Simulation summary

Formula, Symmetry, Functional, Result
CuTa5, C2/m, BEEF-vdW, cell volume 209.8 Å³; number of atoms in the cell 12
Hf2MgO5, Cmcm, r²SCAN, cell volume (32 atoms) 423.7 Å³
BiAlZn6, R-3m, GGA-PBE, "cell volume (hexagonal axes, Z = 3) 445.7 Å³"
"antimony(III,V) oxide", R3m, r²SCAN, cell volume (hexagonal axes) 891.5 Å³; number of atoms in the cell 54
SnCuAg2, Fm-3m, GGA-PBE, cell volume 295.9 Å³; number of formula units Z 4; volume per atom 18.50 Å³
Ca3PH2Br, P4/mmm, r²SCAN, cell volume 174.4 Å³; number of atoms in the cell 7
strontium gallium sulfide, Fddd, HSE, cell volume (224 atoms) 5338 Å³
Al2BiScO6, R3, WC, cell volume (hexagonal axes) 313.4 Å³; number of formula units Z 3
ZnCuO2, P4/nmm, GGA-PBEsol, cell volume (Z = 2) 100.6 Å³
AlCaLiN2, P21/c, r²SCAN, cell volume (Z = 8) 454.0 Å³
CsKAu2, Fm-3m, r²SCAN, cell volume 562.4 Å³; number of formula units Z 4
TaHfGe, Ima2, r²SCAN+D3(BJ)-ATM+SOC, cell volume (12 atoms) 211.9 Å³; volume per atom 17.66 Å³
Sr2Mg2Cu, C2/c, r²SCAN, cell volume 610.6 Å³; number of atoms in the cell 20; volume per atom 30.53 Å³
HgCdS2, C2, r²SCAN, cell volume 547.5 Å³; number of formula units Z 6
metaboric acid, P21, GGA-PBEsol, cell volume (Z = 4) 109.3 Å³
AlN, Fm-3m, r²SCAN, cell volume 65.63 Å³; number of formula units Z 4
Hf5Se6Te4, P3m1, rev-vdW-DF2, cell volume (15 atoms) 401.5 Å³; volume per atom 26.76 Å³
ScTi2W2MoC6, P63/mmc, r²SCAN, cell volume (48 atoms) 500.2 Å³; volume per atom 10.42 Å³
Ca2O, R-3m, PBE+D3, cell volume (hexagonal axes) 193.3 Å³; number of atoms in the cell 9
Li2HF, C2/m, PET-OMAD-S (machine-learned potential), cell volume 192.4 Å³; number of formula units Z 6; volume per atom 8.017 Å³
Na2TaNbO6, Cm, GGA-PBE, cell volume (20 atoms) 253.6 Å³
orthorhombic lanthanum dititanate, Cmc21, r²SCAN, cell volume 558.4 Å³; number of formula units Z 4
AlGa2N3, I-4m2, PET-OMAD-S+D3(BJ) (machine-learned potential), cell volume (12 atoms) 130.6 Å³
NbN, Fm-3m, GGA-PBEsol, cell volume 84.71 Å³; number of atoms in the cell 8